First-principles data

Calculations on Cu3Sn in R-3m with r²SCAN yield a Fermi-level DOS projected onto Cu 3d orbitals (per eV per Cu atom) of 0.082, a Fermi-level DOS projected onto Sn 5s orbitals (per eV per Sn atom) of 0.11 and a Fermi-level DOS projected onto Sn 5p orbitals (per eV per Sn atom) of 0.37.